FePtIrTe5 (space group P3m1) by r²SCAN → cell volume V 215.1 Å³, number of formula units Z 1
Cd3HgSe4 (space group Cm) by PET-OMat-S+D3(BJ) (machine-learned potential) → cell volume V 463.0 Å³, number of formula units Z 2
CdSnP$_2$ chalcopyrite by LDA → cell volume V 396.1 Å³, number of atoms in the cell 16
tetragonal Ti$_3$Pd$_5$ (space group P4/mmm, #123) by HSE06 → cell volume V (Z = 1) 122.2 Å³
trigonal GaBP$_2$ (space group P3m1, #156) by PET-OMat-S (machine-learned potential) → cell volume V (4 atoms) 64.05 Å³
inverse spinel NiFe$_2$O$_4$ (space group Imma, #74) by r²SCAN → cell volume V (Z = 4) 286.2 Å³
monoclinic GeBAsO$_6$ (space group Cc, #9) by r²SCAN → cell volume V (Z = 4) 407.2 Å³
CdTe by r²SCAN → cell volume V 279.6 Å³, number of atoms in the cell 8
NiIn4 (space group Pm-3m) by r²SCAN-L → cell volume V 125.0 Å³, number of atoms in the cell 5
orthorhombic K$_2$Na$_2$HfTe$_4$ (space group C222, #21) by LDA → cell volume V (Z = 2) 669.8 Å³, volume per atom 37.21 Å³
ZrCrN (space group P4/nmm) by r²SCAN → cell volume V 72.87 Å³, number of atoms in the cell 6
rhombohedral K$_5$CuSb$_2$ (space group R$\bar{3}$m, #166) by GGA-PBEsol → cell volume V (hexagonal axes, Z = 3) 836.7 Å³
Ba4Hf3SnO12 (space group P4/mmm) by GGA-PBEsol → cell volume V 285.6 Å³, number of atoms in the cell 20
Sr3YO (space group Pm-3m) by GGA-PBEsol → cell volume V (Z = 1) 151.9 Å³, volume per atom 30.39 Å³
monoclinic Sn$_6$Se$_3$S$_2$ (space group C2/m, #12) by PET-OMAD-S (machine-learned potential) → cell volume V 551.7 Å³, number of atoms in the cell 22
tetragonal ScGaP$_2$O$_8$ (space group P$\bar{4}$, #81) by r²SCAN → cell volume V 203.9 Å³, number of formula units Z 1, volume per atom 16.99 Å³
cubic TaCu$_3$ (space group Pm$\bar{3}$m, #221) by HSE06 → cell volume V 55.39 Å³, number of atoms in the cell 4
hexagonal Sc$_6$Sn$_2$Si (space group P$\bar{6}$2m, #189) by r²SCAN → cell volume V 203.9 Å³, number of atoms in the cell 9
tetragonal BaReOsP$_2$ (space group P4/nmm, #129) by GGA-PBE → cell volume V 204.7 Å³, number of atoms in the cell 10
MnCr3O6 (space group P21) by r²SCAN+U → cell volume V 196.8 Å³, number of formula units Z 2
hexagonal BaCu$_2$ (space group P6/mmm, #191) by HSEsol → cell volume V (3 atoms) 73.17 Å³, volume per atom 24.39 Å³
hexagonal WS$_3$ (space group P6/mmm, #191) by PET-OMAD-S (machine-learned potential) → cell volume V 324.0 Å³, number of atoms in the cell 12
monoclinic RuPd$_5$ (space group C2/m, #12) by GGA-PBEsol → cell volume V 172.1 Å³, number of atoms in the cell 12
orthorhombic Ga$_2$NP (space group Pmc2$_1$, #26) by PET-MAD-S 1.6+D3(BJ) (machine-learned potential) → cell volume V (Z = 2) 121.6 Å³
monoclinic Cs$_2$Tl$_3$Bi (space group C2/c, #15) by r²SCAN → cell volume V 1077 Å³, number of formula units Z 4
monoclinic CaCdB$_8$O$_{14}$ (space group Pm, #6) by r²SCAN → cell volume V 193.9 Å³, number of formula units Z 1
tetragonal SiO$_2$ (space group I$\bar{4}$2d, #122) by r²SCAN → cell volume V 179.0 Å³, number of atoms in the cell 12
cubic Zr$_3$NbN$_4$ (space group Pm$\bar{3}$m, #221) by PET-OMAD-S (machine-learned potential) → cell volume V 91.62 Å³, number of atoms in the cell 8
monoclinic Na$_3$TaO$_4$ (space group C2/m, #12) by HSE06 → cell volume V (Z = 4) 464.3 Å³
tetragonal HfPd$_4$Au$_4$ (space group I4/mmm, #139) by PET-OMat-S (machine-learned potential) → cell volume V 302.8 Å³, number of formula units Z 2, volume per atom 16.82 Å³
orthorhombic La$_3$Pt$_4$As$_4$ (space group Immm, #71) by r²SCAN → cell volume V (Z = 2) 471.2 Å³
cubic TiRhAs (space group F$\bar{4}$3m, #216) by GGA-PBEsol → cell volume V 197.4 Å³, number of atoms in the cell 12